At the optB86b-vdW level, trigonal Li2HfN2 (P-3m1) shows a conventional cell volume (5 atoms) of 49.50 Å³.